Within r2SCAN+rVV10, BiPtI (P4₂/mmc) is found to have a total magnetic moment per atom of 0.00 μ_B/atom.
Within DFT (PBEsol), SrRhCuGe₂ (I4̄m2) is found to have a total magnetic moment per atom of 0.00 μ_B/atom.
LiBa₂AuSb₂ (P6̄m2) was studied in r2SCAN+rVV10, where its total magnetic moment per atom equals 0.00 μ_B/atom.
Cu₂MnSb (R3̄m) was studied in DFT (r2SCAN), where its total magnetic moment per atom equals 0.00 μ_B/atom.
CsLuTiO4 (P4/nmm) was studied in hybrid DFT (HSE06), where its total magnetic moment per atom equals 0.00 μ_B/atom.
NaBiSb₂Te₂ (P3m1) was studied in DFT (r2SCAN), where its total magnetic moment per atom equals 0.00 μ_B/atom.
Within DFT (r2SCAN), TiReSi (P6̄2m) is found to have a total magnetic moment per atom of 0.00 μ_B/atom.
CaNi₂ (Fd3̄m) (on the lattice of CaPd2) was studied in DFT (PBE), where its total magnetic moment per atom equals 0.11 μ_B/atom.
Within r2SCAN+rVV10, Cs₃Sn₂H₄F₇ (C2/m) is found to have a total magnetic moment per atom of 0.00 μ_B/atom.
Within r2SCAN+rVV10, RbTl₃IBr₃ (Pm3̄m) is found to have a total magnetic moment per atom of 0.00 μ_B/atom.
Rh₃Pt₆B (P31m) was studied in DFT (r2SCAN), where its total magnetic moment per atom equals 0.44 μ_B/atom.
Within DFT (r2SCAN), NiCuAl2 (P4/mmm) is found to have a total magnetic moment per atom of 0.00 μ_B/atom.